Computed values

NiS (101̄1) on top of CoSi₂ (111); r²SCAN+rVV10; minimum atom–atom distance between film and substrate: 2.20 Å
K₃Ca₂BiO₆ (C2/m); r²SCAN; n-type DOS effective mass: 0.61 m_e; conduction-band effective DOS at 300 K: 1.2e+19 cm⁻³; energy separation to the next conduction band: 3.85 eV; mh: 4.9 m_e; valence band DOS mass: 9.4 m_e; hole effective density of states (Nv) at 300 K: 7.2e+20 cm⁻³
NaGa4 (I4/mmm); r²SCAN; average Bader charge of Na: 0.84 e; average Bader charge of Ga: -0.21 e
BaCuP (P63/mmc); r²SCAN; atomic volume: 23.3 Å^3/atom
Ca3BiP (Pm-3m); r²SCAN+rVV10; elastic stiffness C11: 108 GPa; elastic stiffness C12: 7.6 GPa; elastic stiffness C44: 21.8 GPa
HfTiW₄ (F4̄3m); r²SCAN; 5d orbital population per Hf atom (occupied states): 3.0; DOS-weighted average of E − EF over occupied Hf 5d states: -1.85 eV; 3d orbital population per Ti atom (occupied states): 2.7; DOS-weighted average of E − EF over occupied Ti 3d states: -1.34 eV; 5d orbital population per W atom (occupied states): 5.0; DOS-weighted average of E − EF over occupied W 5d states: -2.49 eV
Ba₂NiRhO₆ (Fm3̄m), (111) face, outermost layer half a layer of Ni, subsurface BaO₃; r²SCAN+U; surface energy per unit area: 0.96 J m-2
BiRhF₆ (R3̄); r²SCAN; hole effective mass in the ab plane: 4.0 m_e; hole eff. mass (c direction): 3.0 m_e